DFT results

crystal, symmetry, case, functional, remark, result
ammonium hexafluorotitanate(IV), P-3m1, -, r2SCAN+rVV10, -, gap slope with pressure 2.1 meV/GPa; computed gap slope with log volume -0.06 eV; computed least direct gap slope with log volume -0.12 eV; hydrostatic bulk modulus 29.8 GPa
Ba4Ta2O9, P-3c1, -, G0W0 from r2SCAN (with r2SCAN's spin-orbit coupling added), -, computed least direct gap by G0W0 with spin-orbit coupling 5.76 eV; computed excess of the least direct gap over the band gap by G0W0 with spin-orbit coupling 0.08 eV
barium rhodium tin germanide BaRhSnGe, P4/nmm, -, r2SCAN, -, field gradient Vzz (Ba) -12.2 ×10²¹ V/m²; field gradient's asymmetry (Ba) 0.00; quadrupole coupling size (Ba) 69.8 MHz; highest NQR line (Ba) 34.9 MHz; field gradient Vzz (Rh) 1.75 ×10²¹ V/m²; field gradient's asymmetry (Rh) 0.00
a-O60Al40, -, Pt incorporated on the Al site, HSE06, this method failed its lab check; a learned potential made the glass, standard deviation over sites of the transition level above valence band (+1/0) 0.58 eV; standard deviation over sites of the transition level above valence band (0/-1) 0.41 eV; standard deviation over sites of the transition level above valence band (-1/-2) 0.62 eV; standard deviation over sites of the transition level above valence band (-2/-3) 0.36 eV; standard deviation over sites of the transition level above valence band (-1/-3) 0.42 eV